Simulation summary

## CuAgGeSe$_{3}$ (Cc)
r2SCAN results
unit cell volume (24 atoms): 564.1 Å³

## NiRuMoW (Pmmm)
r2SCAN results
unit cell volume (Z = 1): 55.20 Å³
volume per atom: 13.80 Å³

## BaRh2As (R-3m)
SG4 results
unit cell volume (hexagonal axes): 257.3 Å³
number of atoms in the cell: 12

## AlCo$_{2}$Ge$_{2}$ (C2/m)
PET-OMat-S (machine-learned potential) results
unit cell volume (Z = 2): 136.9 Å³

## Mn2Pd4As (I4/mmm)
r2SCAN results
unit cell volume: 219.0 Å³
number of formula units Z: 2

## AlNdSi$_{2}$ (P$\bar{3}$m1)
HISS results
unit cell volume (Z = 2): 163.5 Å³

## Sr3(AsO4)2 (R-3m)
r2SCAN results
unit cell volume (hexagonal axes): 542.5 Å³
number of atoms in the cell: 39

## BiLaBa$_{2}$O$_{6}$ (R$\bar{3}$)
r2SCANh results
unit cell volume (hexagonal axes): 507.3 Å³
number of formula units Z: 3

## AgSe$_{2}$O$_{5}$ (C2/c)
SevenNet-0+D3(BJ) (machine-learned potential) results
unit cell volume: 512.1 Å³
number of atoms in the cell: 32
volume per atom: 16.00 Å³

## wurtzite CdSe (P63mc)
HSEsol results
unit cell volume: 111.9 Å³
number of atoms in the cell: 4
volume per atom: 27.97 Å³

## InAlSb2 (R3m)
PET-MAD-S 1.6+D3(BJ) (machine-learned potential) results
unit cell volume (hexagonal axes, 12 atoms): 379.4 Å³

## RuY (Pm$\bar{3}$m)
r2SCAN results
unit cell volume (Z = 1): 39.04 Å³

## BiLiS$_{2}$ (R$\bar{3}$m)
PET-OMat-S (machine-learned potential) results
unit cell volume (hexagonal axes): 260.6 Å³
number of formula units Z: 3

## KI$_{2}$ (R$\bar{3}$m)
r2SCAN+D3(BJ)-ATM results
unit cell volume (hexagonal axes): 963.9 Å³
number of atoms in the cell: 18

## In$_{2}$CuAuSe$_{4}$ (I$\bar{4}$)
SCAN+rVV10 results
unit cell volume: 407.1 Å³
number of formula units Z: 2

## RhFeNb$_{6}$ (Pm$\bar{3}$)
r2SCAN+rVV10 results
unit cell volume: 133.8 Å³
number of formula units Z: 1

## GaS (Fm-3m)
r2SCAN+D4 results
unit cell volume (Z = 4): 139.7 Å³

## B2 CaCd (Pm-3m)
r2SCAN results
unit cell volume (Z = 1): 55.59 Å³
volume per atom: 27.80 Å³

## AuGaBrI3 (P1)
LDA results
unit cell volume (Z = 1): 201.9 Å³

## ZnPd2In (Fm-3m)
rVV10 results
unit cell volume: 265.8 Å³
number of formula units Z: 4
volume per atom: 16.61 Å³

## MnIn (P4/mmm)
r2SCAN results
remark: doubtful
unit cell volume: 37.14 Å³
number of formula units Z: 1
volume per atom: 18.57 Å³

## Mg$_{2}$V$_{2}$O$_{7}$ (magnesium pyrovanadate) (C2/m)
r2SCAN results
unit cell volume: 264.2 Å³
number of atoms in the cell: 22

## Ga2Al2B2As5P (C2)
PET-OMAD-S (machine-learned potential) results
unit cell volume: 456.8 Å³
number of atoms in the cell: 24
volume per atom: 19.03 Å³

## PdS2 (P21/c)
r2SCAN+rVV10 results
unit cell volume (Z = 6): 343.1 Å³